When I4/mcm SrS2(001) on R-3m BaNiF6(11-20) is calculated with r2SCAN+rVV10 with HSE06 band edges, the E<sub>v</sub>(film) - E<sub>v</sub>(substrate) is 3.55 eV and the E<sub>c</sub>(film) - E<sub>c</sub>(substrate) is 1.94 eV.